## Ag1 Ga1 Mg1 Se3 in Cm, no. 8
r²SCAN results
powder d_eff: 24.5 pm/V
largest nonlinear optical coefficient d with fundamental and second harmonic polarised in the same direction: 44.4 pm/V
Miller's ratio: 0.164 pm/V